Calculated properties

1. C14H10O6S (space group #11): r²SCAN+rVV10 unit cell volume 587.8 Å³, number of atoms in the cell 62, volume per atom 9.480 Å³
2. Gd-Pt-Ga compound Gd3Pt6Ga2 (space group #229): PBE+U cell volume V (Z = 4) 878.7 Å³, volume per atom 19.97 Å³
3. rubidium calcium bismuth oxide (Rb2Ca3Bi2O9) (space group #155): r²SCAN0 unit cell volume (hexagonal axes, 48 atoms) 759.8 Å³
4. Ge5Si8C (space group #160): GFN1-xTB (tight binding) unit cell volume (hexagonal axes, 42 atoms) 886.6 Å³, volume per atom 21.11 Å³
5. Sc3AsOS (space group #11): DFT (r2SCAN) unit cell volume (12 atoms) 220.0 Å³
6. La4Te3 (space group C2/m): r²SCAN+rVV10 volume of the conventional unit cell (Z = 2) 498.3 Å³
7. LuVN2F2 (space group P-4m2): PET-MAD-S 1.6 (machine-learned potential) unit cell volume (6 atoms) 68.42 Å³, volume per atom 11.40 Å³
8. K2Sb2STe3 (space group #1): DFT (r2SCAN) conventional cell volume 306.2 Å³, number of atoms in the cell 8
9. Pd-Ag compound Pd8Ag (space group #139): PET-OMAD-S (machine-learned potential) unit cell volume 265.1 Å³, number of atoms in the cell 18, volume per atom 14.73 Å³
10. InGa3SbAs3 (space group P1): LC-ωPBE unit cell volume 387.4 Å³, number of atoms in the cell 16, volume per atom 24.21 Å³
11. barium cadmium antimonide (BaCd2Sb2) (space group #164): r²SCANh unit cell volume (5 atoms) 163.2 Å³
12. cobalt technetium nitride (CoTcN2) (space group #187): DFT (r2SCAN) unit cell volume 41.60 Å³, number of atoms in the cell 4